Simulation summary

Task: estimate the r2SCAN+U result for Ba2Co(AsO4)2 (P-1).
Answer: high-frequency edge of the phonon DOS 892 cm-1, maximum ωLO(Γ) 892 cm-1, average phonon frequency 344 cm-1, Debye temperature ΘD based on the mean phonon frequency ⟨ω⟩ 661 K, widest gap in the phonon density of states 265 cm-1 and ZPE 64.1 meV per atom

Q: What does HLE16 give for AuZrPO5 (C2/c)?
A: The mean electronic dielectric constant ε∞ is 3.659 and the directionally averaged long-wavelength refractive index is 1.913.